First-principles data

[DFT (PBE)] monoclinic V₃Al₃Bi₂Sb (C2, #5): conventional cell volume (Z = 2) = 328.2 Å³
[r2SCAN+rVV10] Hg5Te4Se (R3m): conventional cell volume (hexagonal axes) = 1007 Å³, number of atoms in the cell = 30, volume per atom = 33.56 Å³